With r2SCAN, we obtain for YMn2B2 (space group C2/c) an energy above hull (E_hull) of 102 meV/atom, a cohesive energy per atom of 4.92 eV/atom, a total DOS at the Fermi energy of 0.24 per eV per atom, an unenhanced Sommerfeld coefficient γ of 2.80 mJ/(mol K²) and a theoretical density of 5.52 g/cm³. With r2SCAN, we obtain for Pd3InSb2 (space group Cmcm) an energy above hull (E_hull) of 0.0 meV/atom, a cohesive energy per atom of 3.79 eV/atom, a total DOS at the Fermi energy of 0.39 per eV per atom, an unenhanced Sommerfeld coefficient γ of 5.52 mJ/(mol K²), a theoretical density of 9.23 g/cm³ and an energy of formation including the spin-orbit interaction of -0.485 eV/atom. Calculations on Mg2Au8Al (space group Immm) with r2SCAN yield an energy above hull (E_hull) of 22 meV/atom, a cohesive energy per atom of 3.49 eV/atom, a total DOS at the Fermi energy of 0.27 per eV per atom, an unenhanced Sommerfeld coefficient γ of 7.2 mJ/(mol K²), a theoretical density of 14.19 g/cm³ and an energy of formation including the spin-orbit interaction of -0.370 eV/atom. With r2SCAN, we obtain for Zr2S (space group P-3m1) an energy above hull (E_hull) of 6 meV/atom, a cohesive energy per atom of 6.02 eV/atom, a total DOS at the Fermi energy of 0.33 per eV per atom, an unenhanced Sommerfeld coefficient γ of 2.31 mJ/(mol K²) and a theoretical density of 5.84 g/cm³. With r2SCAN, we obtain for Y4NiSb (space group P21/m) an energy above hull (E_hull) of 69 meV/atom, a cohesive energy per atom of 4.51 eV/atom, a total DOS at the Fermi energy of 0.60 per eV per atom, an unenhanced Sommerfeld coefficient γ of 8.46 mJ/(mol K²), a theoretical density of 5.50 g/cm³ and an energy of formation including the spin-orbit interaction of -0.565 eV/atom. Calculations on Y4NiAl12 (space group Im-3m) with r2SCAN yield an energy above hull (E_hull) of 24 meV/atom, a cohesive energy per atom of 4.28 eV/atom, a total DOS at the Fermi energy of 0.28 per eV per atom, an unenhanced Sommerfeld coefficient γ of 11.4 mJ/(mol K²) and a theoretical density of 3.91 g/cm³. Calculations on YAg2CuF8 (space group P-1) with r2SCAN+U yield an energy above hull (E_hull) of 61 meV/atom, a total DOS at the Fermi energy of 0.32 per eV per atom, an unenhanced Sommerfeld coefficient γ of 9.1 mJ/(mol K²) and a theoretical density of 5.32 g/cm³. Calculations on VNi2PdPt (space group P21/m) with r2SCAN yield an energy above hull (E_hull) of 79 meV/atom, a cohesive energy per atom of 4.99 eV/atom, a total DOS at the Fermi energy of 0.71 per eV per atom, an unenhanced Sommerfeld coefficient γ of 8.35 mJ/(mol K²), a theoretical density of 12.15 g/cm³ and an energy of formation including the spin-orbit interaction of -0.238 eV/atom. With r2SCAN, we obtain for NdCoSi2 (space group Cmcm) an energy above hull (E_hull) of 0.0 meV/atom, a total DOS at the Fermi energy of 0.47 per eV per atom, an unenhanced Sommerfeld coefficient γ of 4.40 mJ/(mol K²) and a theoretical density of 6.29 g/cm³. With r2SCAN, we obtain for RbMo3Se3 (space group P63/m) an energy above hull (E_hull) of 0.0 meV/atom, a cohesive energy per atom of 4.46 eV/atom, a total DOS at the Fermi energy of 0.011 per eV per atom, an unenhanced Sommerfeld coefficient γ of 0.14 mJ/(mol K²) and a theoretical density of 5.87 g/cm³. Calculations on Ni3Rh3Cu (space group P63/m) with r2SCAN yield an energy above hull (E_hull) of 66 meV/atom, a cohesive energy per atom of 4.82 eV/atom, a total DOS at the Fermi energy of 1.13 per eV per atom, an unenhanced Sommerfeld coefficient γ of 18.69 mJ/(mol K²) and a theoretical density of 10.54 g/cm³. With r2SCAN, we obtain for Pt5Al2Si (space group Pbam) an energy above hull (E_hull) of 100 meV/atom, a cohesive energy per atom of 5.85 eV/atom, a total DOS at the Fermi energy of 0.37 per eV per atom, an unenhanced Sommerfeld coefficient γ of 6.88 mJ/(mol K²), a theoretical density of 15.13 g/cm³ and an energy of formation including the spin-orbit interaction of -0.784 eV/atom. With r2SCAN, we obtain for TaV2Sb (space group Ama2) an energy above hull (E_hull) of 35 meV/atom, a cohesive energy per atom of 5.17 eV/atom, a total DOS at the Fermi energy of 0.39 per eV per atom, an unenhanced Sommerfeld coefficient γ of 3.72 mJ/(mol K²), a theoretical density of 10.47 g/cm³ and an energy of formation including the spin-orbit interaction of -0.204 eV/atom. Calculations on LaScPt2Cu (space group I-4m2) with r2SCAN yield an energy above hull (E_hull) of 64 meV/atom, a cohesive energy per atom of 5.62 eV/atom, a total DOS at the Fermi energy of 0.47 per eV per atom, an unenhanced Sommerfeld coefficient γ of 5.50 mJ/(mol K²), a theoretical density of 10.44 g/cm³ and an energy of formation including the spin-orbit interaction of -0.951 eV/atom. With r2SCAN, we obtain for IrPdZnGa (space group P4mm) an energy above hull (E_hull) of 24 meV/atom, a cohesive energy per atom of 4.39 eV/atom, a total DOS at the Fermi energy of 0.24 per eV per atom, an unenhanced Sommerfeld coefficient γ of 2.24 mJ/(mol K²), a theoretical density of 12.98 g/cm³ and an energy of formation including the spin-orbit interaction of -0.490 eV/atom. Calculations on Ag6MnSe4 (space group I-42m) with r2SCAN yield an energy above hull (E_hull) of 51 meV/atom, a cohesive energy per atom of 3.01 eV/atom, a total DOS at the Fermi energy of 0.015 per eV per atom, an unenhanced Sommerfeld coefficient γ of 0.4 mJ/(mol K²) and a theoretical density of 7.27 g/cm³.